r2SCAN+rVV10 run on (Al2O3)0.6(TiO2)0.4 glass (remark: a learned potential made the glass) finished: density = 3.45 g/cm³
DFT-r2SCAN run on Tl2Ti4O9 [C2/m] finished: density = 5.88 g/cm³, energy above competing phases = 1 meV/atom, cohesive energy = 6.07 eV/atom
r2SCAN+rVV10 run on PtSn3Se4S4 [P-3m1] finished: density = 5.90 g/cm³, energy above competing phases = 60 meV/atom, cohesive energy = 3.74 eV/atom
r2SCAN+U run on SrCoF4 [I4/mcm] finished: density = 4.33 g/cm³